Compound & Space group & Method & Zero-frequency dielectric constant ε(0) given to AMSET & Effective PO phonon energy ħω_PO [meV] \\
\hline
ordered CuIn$_{0.5}$Al$_{0.5}$Se$_{0.5}$S$_{1.5}$ & No. 1 & phonons at Γ and the response to a field (r2SCAN) & 9.8 & 35 \\